DFT results

## tetragonal silver copper chloride AgCu2Cl4 (P-42m, no. 111)
AM05 results
unit-cell volume (7 atoms): 164.1 Å³

## monoclinic B3Ba6S12Sb (P2_1/c, no. 14)
PBE+D3 results
unit-cell volume (88 atoms): 2195 Å³

## hexagonal yttrium tantalum nitride YTa3N6 (P6_3/m, no. 176)
DFT-r2SCAN results
volume of the conventional unit cell: 742.2 Å³
number of formula units Z: 6

## tetragonal tantalum iron silicide Ta4Fe4Si7 (I4/mmm, no. 139)
DFT-r2SCAN results
volume of the unit cell (60 atoms): 784.2 Å³
volume per atom: 13.07 Å³

## monoclinic silver aluminum titanium sulfide AgAlTiS4 (C2, no. 5)
PET-OMAD-S (machine-learned potential) results
cell volume V: 924.8 Å³
number of formula units Z: 6

## monoclinic lithium yttrium niobium oxide Li4YNbO6 (C2, no. 5)
SevenNet-l3i5 (machine-learned potential) results
volume of the unit cell (Z = 2): 254.1 Å³

## monoclinic AsPSe3 (C2/m, no. 12)
rev-vdW-DF2 results
unit-cell volume (Z = 4): 460.4 Å³
volume per atom: 23.02 Å³

## tetragonal FKN2W (P4/mmm, no. 123)
DFT-r2SCAN results
volume of the conventional unit cell: 65.92 Å³
number of atoms in the cell: 5
volume per atom: 13.19 Å³

## cubic gold tin antimonide AuSnSb (F-43m, no. 216)
DFT (LDA) results
unit cell volume (12 atoms): 296.7 Å³
volume per atom: 24.73 Å³

## monoclinic lutetium tantalum oxide LuTa3O9 (P2_1/m, no. 11)
DFT-HSE06 results
volume of the conventional unit cell: 317.2 Å³
number of atoms in the cell: 26

## rhombohedral Cs2H6SiSn (R3m, no. 160)
r2SCAN+rVV10 results
volume of the conventional unit cell (hexagonal axes, 30 atoms): 603.3 Å³

## rhombohedral AgCl6NaPbSn (R3, no. 146)
DFT-r2SCAN results
unit cell volume (hexagonal axes): 847.3 Å³
number of atoms in the cell: 30

## trigonal copper rhodium fluoride CuRhF6 (P-3, no. 147)
DFT-PBEsol results
remark: doubtful
unit cell volume: 282.0 Å³
number of atoms in the cell: 24

## ScZrSi2As2 (P4mm)
PET-MAD-S 1.6 (machine-learned potential) results
cell volume V (6 atoms): 109.7 Å³
volume per atom: 18.28 Å³

## D022-TiGa3 (I4/mmm)
SevenNet-l3i5 (machine-learned potential) results
unit cell volume (Z = 2): 127.6 Å³

## orthorhombic iron oxide Fe2O3 (Pnma, no. 62)
DFT-PBE results
unit cell volume: 345.4 Å³
number of atoms in the cell: 20

## cubic Ca3NP (Pm-3m, no. 221)
DFT-PBEsol results
volume of the conventional unit cell: 101.8 Å³
number of formula units Z: 1

## tetragonal intermetallic CdNi2Ga (P4/mmm, no. 123)
SevenNet-l3i5 (machine-learned potential) results
cell volume V: 55.22 Å³
number of atoms in the cell: 4

## tetragonal BMo4Si (P4/mcc, no. 124)
DFT-r2SCAN results
cell volume (Z = 2): 159.1 Å³

## Ba2RhPdGe (P4/nmm)
DFT-r2SCAN results
unit-cell volume (10 atoms): 293.5 Å³

## rhombohedral silver tantalum niobium oxide Ag2TaNbO6 (R-3, no. 148)
WC results
conventional cell volume (hexagonal axes): 359.9 Å³
number of formula units Z: 3
volume per atom: 12.00 Å³

## rhombohedral scandium indium selenide ScInSe2 (R-3m, no. 166)
DFT-HSE06 results
unit-cell volume (hexagonal axes): 307.6 Å³
number of formula units Z: 3

## rhombohedral CdSe2Te2Zn3 (R3m, no. 160)
HSEsol results
unit cell volume (hexagonal axes): 635.4 Å³
number of formula units Z: 3

## hexagonal PoSc (P6_3/mmc, no. 194)
N12 results
unit-cell volume (Z = 2): 107.8 Å³
volume per atom: 26.94 Å³

## KVF2Cl2 (P4/mmm)
DFT-PBEsol results
unit cell volume (Z = 1): 118.8 Å³
volume per atom: 19.80 Å³

## BaV2Sb2 (P21/m)
DFT-r2SCAN results
unit-cell volume (30 atoms): 829.8 Å³
volume per atom: 27.66 Å³

## tetragonal CdK2SiTe4 (I-42m, no. 121)
SCAN results
conventional cell volume (Z = 2): 530.0 Å³
volume per atom: 33.13 Å³

## monoclinic intermetallic La3AlTl3Sn2 (Cm, no. 8)
DFT-PBEsol results
unit cell volume (18 atoms): 511.8 Å³

## MgHfIrAl (F-43m)
DFT (LDA) results
unit cell volume (16 atoms): 250.6 Å³
volume per atom: 15.66 Å³

## rhombohedral silver erbium telluride AgErTe2 (R-3m, no. 166)
HISS results
volume of the conventional unit cell (hexagonal axes, 12 atoms): 349.5 Å³

## trigonal magnesium antimonide Mg3Sb2 (P-3m1, no. 164)
DFT-PBE results
volume of the conventional unit cell: 132.9 Å³
number of atoms in the cell: 5

## tetragonal copper beryllium tin sulfide Cu2BeSnS4 (I-4, no. 82)
DFT-r2SCAN results
unit cell volume (16 atoms): 293.8 Å³